Calculated properties

YSc2Se (Cmcm) by r2SCAN meta-GGA -> closest Sc–Se contact distance 2.80 Å, closest Y–Se contact distance 2.99 Å